Na3ScF6 (P21/c)
functional: hybrid DFT (HSE06)
unit cell volume: 265.9 Å³
number of atoms in the cell: 20

Ni$_{2}$MnGa (I4/mmm, No. 139)
functional: DFT (PBEsol)
unit cell volume: 92.76 Å³
number of atoms in the cell: 8

Ga2ZnSeSTe2 (P1)
functional: DFT (r2SCAN)
unit cell volume (Z = 1): 186.6 Å³

Mg3ZnO4 (Pmmm)
functional: MACE-MPA-0 (machine-learned potential)
unit cell volume: 78.24 Å³
number of formula units Z: 1

MnCoSi (P6$_{3}$/mmc, No. 194)
functional: DFT (PBEsol)
unit cell volume: 65.31 Å³
number of atoms in the cell: 6
volume per atom: 10.89 Å³

InGa$_{2}$As$_{3}$ (Imm2, No. 44)
functional: GFN1-xTB (tight binding)
unit cell volume: 292.9 Å³
number of atoms in the cell: 12
volume per atom: 24.40 Å³

InGaS3 (P-1)
functional: DFT (r2SCAN)
unit cell volume: 239.3 Å³
number of formula units Z: 2

Ba$_{4}$Mg$_{2}$PtAuSn$_{4}$ (Imm2, No. 44)
functional: hybrid DFT (HSE06)
unit cell volume: 800.0 Å³
number of atoms in the cell: 24

PbO (Aem2, No. 39)
functional: r2SCAN+rVV10
unit cell volume (40 atoms): 762.4 Å³
volume per atom: 19.06 Å³

Sr3Mg6In5 (Immm)
functional: DFT (r2SCAN)
unit cell volume: 766.4 Å³
number of formula units Z: 2

LaAuZn$_{2}$Ga (I4mm, No. 107)
functional: MACE-MPA-0 (machine-learned potential)
unit cell volume (10 atoms): 208.3 Å³

NaFeO2 (Pna21)
functional: revTPSS
unit cell volume (Z = 4): 218.2 Å³

Hf3CoOs3Si2 (P-62m)
functional: DFT (r2SCAN)
unit cell volume: 139.3 Å³
number of formula units Z: 1
volume per atom: 15.48 Å³

Co$_{2}$Al$_{3}$ (P$\bar{3}$m1, No. 164)
functional: DFT (LDA)
unit cell volume: 64.87 Å³
number of atoms in the cell: 5

CrRu$_{3}$ (P6$_{3}$/mmc, No. 194)
functional: DFT (r2SCAN)
unit cell volume (8 atoms): 107.3 Å³

CdI2-type PtSe$_{2}$
functional: DFT (LDA)
unit cell volume (Z = 1): 57.50 Å³

β-GaN
functional: hybrid DFT (HSE06)
unit cell volume: 90.96 Å³
number of formula units Z: 4

Rb4TeSeS4 (Cm)
functional: hybrid DFT (HSE06)
unit cell volume: 658.4 Å³
number of formula units Z: 2
volume per atom: 32.92 Å³

HgSnZn$_{2}$Te$_{4}$ (I$\bar{4}$, No. 82)
functional: HSE12+SOC
unit cell volume: 547.0 Å³
number of formula units Z: 2
volume per atom: 34.19 Å³

C$_{7}$H$_{8}$O$_{2}$Se (P$\bar{1}$, No. 2)
functional: HSE06+D3
unit cell volume: 367.6 Å³
number of atoms in the cell: 36

Li2MgBeN2 (R3m)
functional: DFT (PBEsol)
unit cell volume (hexagonal axes, Z = 3): 155.0 Å³

Hf$_{2}$ZrNb$_{2}$N$_{5}$ (I4mm, No. 107)
functional: DFT (PBE)
unit cell volume: 228.3 Å³
number of formula units Z: 2
volume per atom: 11.42 Å³

DyRh3B2 (No. 191)
functional: DFT (r2SCAN)
unit cell volume: 78.18 Å³
number of formula units Z: 1

La3OsO8 (P-1)
functional: DFT (r2SCAN)
unit cell volume: 335.3 Å³
number of formula units Z: 2